Bi2Te3 (P-3m1) was studied in r2SCAN with spin–orbit coupling (remark: The undoped crystal's own electrons and holes change the coefficient by 10 μV/K or more up to 10¹⁹ per cm³ at 300 K, up to 10²⁰ at 600 K and up to 10²⁰ at 900 K, and the second set's often at heavier doping and lower temperature too. Those values, of which some even have their sign reversed, hang on the gap, and on giving electrons and holes the same relaxation time. r2SCAN usually makes a gap too narrow. HSE06 gives these bands a gap of 0.11 eV), where its undoped Seebeck coefficient (300 K) equals -70 μV/K and its undoped Seebeck coefficient (600 K) equals -44 μV/K.
Within r2SCAN with spin–orbit coupling, BaSn$_{2}$ (P$\bar{3}$m1, #164) (remark: The undoped crystal's own electrons and holes change the coefficient by 10 μV/K or more up to 10¹⁹ per cm³ at 300 K, up to 10²⁰ at 600 K and up to 10²⁰ at 900 K, and the second set's often at heavier doping and lower temperature too. Those values, of which some even have their sign reversed, hang on the overlap, and on giving electrons and holes the same relaxation time. r2SCAN can close a real gap. HSE06 gives these bands no gap) is found to have a undoped Seebeck coefficient (a, 300 K) of 57 μV/K, a undoped Seebeck coefficient (a, 600 K) of 13 μV/K, a undoped Seebeck coefficient (a, 900 K) of -19 μV/K, a undoped Seebeck coefficient (c, 300 K) of 75 μV/K, a undoped Seebeck coefficient (c, 600 K) of 50 μV/K and a undoped Seebeck coefficient (c, 900 K) of 37 μV/K.
Within r2SCAN with spin–orbit coupling, Na$_{2}$CdSn (P6$_{3}$/mmc, #194) (remark: The undoped crystal's own electrons and holes change the coefficient by 10 μV/K or more up to 10²⁰ per cm³ at 300 K, up to 10²⁰ at 600 K and up to 10²⁰ at 900 K, and the second set's often at heavier doping and lower temperature too. Those values, of which some even have their sign reversed, hang on the overlap, and on giving electrons and holes the same relaxation time. r2SCAN can close a real gap) is found to have a undoped Seebeck coefficient (300 K) of -4 μV/K, a undoped Seebeck coefficient (600 K) of 2 μV/K and a undoped Seebeck coefficient (900 K) of 4 μV/K.
Within r2SCAN with spin–orbit coupling, Cu2HgSnTe4 (No. 121) (remark: The undoped crystal's own electrons and holes change the coefficient by 10 μV/K or more up to 10²⁰ per cm³ at 300 K, up to 10²⁰ at 600 K and up to 10²⁰ at 900 K, and the second set's often at heavier doping and lower temperature too. Those values, of which some even have their sign reversed, hang on the overlap, and on giving electrons and holes the same relaxation time. r2SCAN can close a real gap. HSE06 gives these bands a gap of 0.19 eV) is found to have a undoped Seebeck coefficient (a, 300 K) of -11 μV/K, a undoped Seebeck coefficient (a, 600 K) of -25 μV/K, a undoped Seebeck coefficient (a, 900 K) of -30 μV/K, a undoped Seebeck coefficient (c, 300 K) of 0 μV/K, a undoped Seebeck coefficient (c, 600 K) of -8 μV/K and a undoped Seebeck coefficient (c, 900 K) of -10 μV/K.